DFT results

According to MS2, filled skutterudite CeRu4P12 has a conventional cell volume (Z = 2) of 518.5 Å³.